Calculations on In0.75Ga0.25As0.8125P0.1875/In0.875Al0.125P on InP(001) with HSE06 + SOC yield an electron barrier from the first layer into the second of 0.500 eV, a hole barrier from the first layer into the second of 0.443 eV, a calculated first layer's gap of 0.630 eV and a calculated second layer's gap of 1.573 eV. With revPBE+D3, we obtain for CaZnOS [P63mc] a formation energy of -1.92 eV/atom. With r2SCAN meta-GGA, we obtain for IrMg3O6 [No. 148] (evaluated at temperature T = 600 K) a frequency below which heat is carried in 100 nm grains (50%) of 74 cm-1 and a frequency below which heat is carried in 100 nm grains (90%) of 261 cm-1. With r2SCAN meta-GGA, we obtain for ScMg3Zn4 [I4/mmm] a wavelength (dip in reflectance) of 430 nm and a reflectance (dip in reflectance) of 59 %. Calculations on NbHf2C3 [No. 164] ([0001] axis strained uniaxially by +1.6%) with AM05 yield a density of states within about 0.2 eV of the Fermi level of 0.272 states/eV per atom. Calculations on BaPrMn2O6 [P4/mmm] with HSE06 hybrid DFT (remark: 4f levels left out) yield a calculated band gap of 0.00 eV. With r2SCAN meta-GGA, we obtain for an oxygen-for-nitrogen substitution (next to 2 Hf and 4 Zr) in Zr2Hf2N3 [No. 2] (1 out of 12) a substitution energy of -1.34 eV. Calculations on MoNbSe5 [No. 11] with r2SCAN+rVV10 yield a states at the Fermi level of 0.19 per eV per atom. With r2SCAN meta-GGA, we obtain for TmCuAs2 [P4/nmm] (remark: 4f levels left out) a calculated band gap of 0.00 eV. Calculations on HgBiCsBr6 [No. 149] with r2SCAN+rVV10 shifted to the HSE06 gap yield an onset of direct absorption at 1 per μm of 3.85 eV, a calculated onset above band gap of 0.37 eV, an onset of direct absorption at 10 per μm of 4.41 eV, a direct absorption at 589 nm of 0.00 per μm and an efficiency of an ideal solar cell 0.5 μm thick by direct absorption of 0.2 %. With r2SCAN meta-GGA, we obtain for RaSr2O3 [P-3m1] an energy above hull of 43 meV/atom, a cohesive energy of 5.05 eV/atom, a density of 6.50 g/cm³ and a formation energy with spin-orbit coupling of -2.786 eV/atom. Calculations on the (110) facet of Pt4W [No. 87] (8.8 Å thick film) with HSE06 hybrid DFT (remark: doubtful: it includes the strain energy of another functional's geometry) yield a surface energy of 2.40 J/m2.